Computed values

According to r2SCAN, CdSb2 (I4_122) has a unit-cell volume of 385.5 Å³, a number of formula units Z of 4 and a volume per atom of 32.12 Å³.

According to PBE, KAuSe (Cmcm) has a unit-cell volume (12 atoms) of 389.3 Å³.

According to r2SCAN, Ba2CuWO6 (I4/mmm) has a unit-cell volume (Z = 2) of 269.8 Å³.

According to r2SCAN, AlCuTi (P4/nmm) has a unit-cell volume of 86.67 Å³ and a number of atoms in the cell of 6.

According to HSE06+D3(BJ), ZrSe3 (P2_1/m) has a unit-cell volume (8 atoms) of 179.6 Å³.

According to PBEsol, Ti2NbHfO8 (Cm) has a unit-cell volume of 309.2 Å³ and a number of formula units Z of 2.

According to r2SCAN, Cd2MgCaBa2Sb2As2 (Cm) has a unit-cell volume (20 atoms) of 598.2 Å³.

According to PET-MAD-S 1.6 (machine-learned potential), BeHF (I2_12_12_1) has a unit-cell volume (12 atoms) of 126.5 Å³ and a volume per atom of 10.54 Å³.

According to r2SCAN+rVV10, defect chalcopyrite HgIn2Te4 (I-4) has a unit-cell volume (Z = 2) of 492.0 Å³.

At the r2SCAN+U+rVV10 level, FeF6 (C2/c) shows a unit-cell volume (28 atoms) of 380.5 Å³.

At the r2SCAN level, Mg2GeS2Te (Cm) shows a unit-cell volume (Z = 2) of 254.0 Å³.

According to BEEF-vdW, ordered CsPbI1.5ClBr0.5 (Amm2) has a unit-cell volume of 910.5 Å³ and a number of atoms in the cell of 20.

According to r2SCAN+SOC, Cu3TiTa3 (P-6m2) has a unit-cell volume (7 atoms) of 105.1 Å³.

At the WC level, Mg2BN2I (C2/c) shows a unit-cell volume (24 atoms) of 394.4 Å³ and a volume per atom of 16.43 Å³.

At the r2SCAN+rVV10 level, VH (Cccm) shows a unit-cell volume of 62.67 Å³ and a number of formula units Z of 4.

At the r2SCAN level, Cu3Ag (Imma) shows a unit-cell volume (Z = 4) of 207.1 Å³.

At the r2SCAN+rVV10 level, CsHf3Te3 (P63/m) shows a unit-cell volume of 465.1 Å³ and a number of atoms in the cell of 14.

At the r2SCAN level, NiSi31B16P16 (C2) shows a unit-cell volume of 1942 Å³, a number of atoms in the cell of 128 and a volume per atom of 15.17 Å³.

According to r2SCAN, Sc2Mg3Cu4 (P-3m1) has a unit-cell volume (Z = 1) of 149.9 Å³.

According to r2SCAN, MoW2Cs6O12 (C2/m) has a unit-cell volume of 1958 Å³ and a number of atoms in the cell of 84.

At the HSE06 level, Ni2Pt2Pd3Mn3 (P4mm) (remark: doubtful: it relaxed to a cell whose proportions differ from the given one's by over 8%) shows a unit-cell volume (10 atoms) of 144.1 Å³.

At the HSE06 level, Ta2C (P-31m) shows a unit-cell volume of 123.4 Å³ and a number of atoms in the cell of 9.

At the r2SCAN level, CoCsS2 (Cmcm) shows a unit-cell volume of 424.3 Å³ and a number of formula units Z of 4.

At the PET-OMat-S (machine-learned potential) level, MnPtPdCu (F-43m) (remark: not the ground state) shows a unit-cell volume of 228.5 Å³ and a number of formula units Z of 4.

At the PBEsol level, Au3Ge (Pm-3m) shows a unit-cell volume (4 atoms) of 69.41 Å³.

At the rVV10 level, C4H4Br2HgN2 (C2/c) shows a unit-cell volume (52 atoms) of 749.7 Å³ and a volume per atom of 14.42 Å³.

According to r2SCAN, LaAu2GeSi (I4mm) has a unit-cell volume of 202.6 Å³ and a number of atoms in the cell of 10.

According to PET-MAD-S 1.6+D3(BJ) (machine-learned potential), ScYNa2Te4 (P2/m) has a unit-cell volume of 234.8 Å³ and a number of atoms in the cell of 8.

According to TM, In2Ba6ON (Fm-3m) has a unit-cell volume of 1328 Å³ and a number of formula units Z of 4.

According to r2SCAN, eta-carbide-type Cu2Ti4O has a unit-cell volume of 1477 Å³ and a number of formula units Z of 16.

According to r2SCAN+rVV10, C7H9AuCl2N (C2/m) has a unit-cell volume of 871.2 Å³ and a number of atoms in the cell of 80.

At the r2SCAN level, SnPdMg (Pnma) shows a unit-cell volume (12 atoms) of 235.1 Å³ and a volume per atom of 19.59 Å³.